DFT results

CsC4O3SF9 (P2_1) by HSE06 → calculated band gap 7.58 eV
BaSrZnS3 (Pnma), at 600 K by r2SCAN+rVV10 → lattice thermal conductivity (a) 1.3 W/(m K), lattice thermal conductivity (b) 1.6 W/(m K), lattice thermal conductivity (c) 1.1 W/(m K)
Zn8SrBa3 (P3m1) by r2SCAN → plasma frequency 3.20 eV, rms Fermi velocity 4.37 ×10⁵ m/s, resistivity times mean free path 22.7 ×10⁻¹⁶ Ω m², lowest plasma frequency 3.00 eV, highest plasma frequency 3.30 eV, resistivity times mean free path along best axis 21.7 ×10⁻¹⁶ Ω m²
BaCaC2O6 (P2_1/m), O vacancy defect (Vac_O), Wyckoff 4f, x = 0.35, y = 0.54, z = 0.11 by r2SCAN with HSE06 band edges → transition level above valence band (+2/+1) 2.34 eV, transition level below conduction band (+2/+1) 4.38 eV, transition level above valence band (+1/0) 2.35 eV, transition level below conduction band (+1/0) 4.37 eV, transition level above valence band (0/-1) 5.41 eV, transition level below conduction band (0/-1) 1.31 eV